{"formula": "orthorhombic Mg5In2", "sg": "Ibam", "xc": "r2SCAN", "ρ [g/cc]": 3.64, "decomposition energy (negative if stable) [meV atom⁻¹]": -1, "E_coh [eV per atom]": 2.03, "D(E_F) [per eV per atom]": 0.34}
{"formula": "rhombohedral K2CuIO6", "sg": "R3", "xc": "r2SCAN", "ρ [g/cc]": 4.19, "decomposition energy (negative if stable) [meV atom⁻¹]": 25, "E_coh [eV per atom]": 3.34}
{"formula": "monoclinic WNi3P2", "sg": "P21/m", "xc": "PBE", "ρ [g/cc]": 9.75, "decomposition energy (negative if stable) [meV atom⁻¹]": 29, "E_coh [eV per atom]": 5.36, "D(E_F) [per eV per atom]": 0.38}
{"formula": "orthorhombic KEr2CuSe4", "sg": "Cmcm", "xc": "r2SCAN", "ρ [g/cc]": 6.25, "decomposition energy (negative if stable) [meV atom⁻¹]": -10}
{"formula": "monoclinic ReO2", "measured": "density = 11.4 g/cm³ (distorted rutile)", "xc": "PBE", "ρ [g/cc]": 10.99, "decomposition energy (negative if stable) [meV atom⁻¹]": 103, "E_coh [eV per atom]": 6.08, "D(E_F) [per eV per atom]": 0.50}
{"formula": "orthorhombic Ba3Co3O8", "sg": "Amm2", "xc": "r²SCAN+U", "ρ [g/cc]": 5.96}
{"formula": "tetragonal Zr3O4SeS", "sg": "P4mm", "xc": "r²SCAN+D4", "ρ [g/cc]": 5.94}
{"formula": "rhombohedral Pr4Y5Pt6", "sg": "R3", "xc": "r2SCAN", "ρ [g/cc]": 9.44, "decomposition energy (negative if stable) [meV atom⁻¹]": 28, "D(E_F) [per eV per atom]": 1.00}
{"formula": "monoclinic CsLiAg2Po2", "sg": "C2/m", "xc": "r²SCAN+rVV10", "ρ [g/cc]": 6.91, "E_coh [eV per atom]": 2.85}
{"formula": "trigonal BaRhH2", "sg": "P3121", "xc": "r²SCAN+rVV10", "ρ [g/cc]": 6.86, "decomposition energy (negative if stable) [meV atom⁻¹]": 134, "E_coh [eV per atom]": 3.60, "D(E_F) [per eV per atom]": 0.35}
{"formula": "α-SrCN2", "sg": "Pnma", "xc": "r²SCAN+rVV10", "ρ [g/cc]": 3.23, "decomposition energy (negative if stable) [meV atom⁻¹]": -395, "E_coh [eV per atom]": 5.83}
{"formula": "tetragonal ScZr2Ga2", "sg": "P4/mbm", "xc": "PBEsol", "ρ [g/cc]": 6.27, "D(E_F) [per eV per atom]": 1.07}